Computed values

CdMn3O4 in P-43m was studied in r2SCAN+U, where its μ₀M (noncollinearity allowed) equals 0.00 T and its m_net per magnetic atom (spins free to rotate) equals 0.00 Bohr magnetons.
Within r2SCAN+U, Fe3GaVO8 in Cm is found to have a μ₀M (noncollinearity allowed) of 0.54 T and an energy of the FM state above the lowest magnetic order (collinear or noncollinear) of 106 meV per magnetic atom.